Computed values

DFT-r2SCAN gives OsZnBa$_2$O$_6$ [Fm$\bar{3}$m, No. 225] an ε$_2$ at 0.5 eV excluding the intraband (Drude) term of 1.6, an ε$_2$ at 0.75 eV excluding the intraband (Drude) term of 0.15, an ε$_2$ at 1 eV excluding the intraband (Drude) term of 0.00, an ε$_2$ at 1.25 eV excluding the intraband (Drude) term of 0.00, an ε$_2$ at 1.5 eV excluding the intraband (Drude) term of 0.00 and an ε$_2$ at 2 eV excluding the intraband (Drude) term of 0.27.
DFT-HSE06 gives the Ge–Ge complex (GeAl–GeAl) in wurtzite AlN (remark: the host may rearrange around Ge_Al–Ge_Al(-2)) a total magnetic moment in charge state -2 of 0 Bohr magnetons.